First-principles data

| Crystal | Space group | Functional | λe-ph | Percentage of the electron-phonon coupling constant λ from the three lowest branches [%] | Superconducting Tc [K] | Superconducting critical temperature Tc (anisotropic calculation) [K] | McMillan Tc [K] | Superconducting transition temperature from the Allen–Dynes formula [K] | expt. |
|---|---|---|---|---|---|---|---|---|---|
| orthorhombic CaNiGe₂ | Cmcm | DFT (r2SCAN) | 0.43 | 35 | 0.44 | 0.64 | 0.52 | 0.52 | - |
| orthorhombic platinum silicide (PtSi) | Cmcm | DFT (r2SCAN) | 0.45 | 50 | 0.52 | 0.69 | 0.69 | 0.70 | PtSi (B31, Pnma): superconducting temperature = 0.88 K |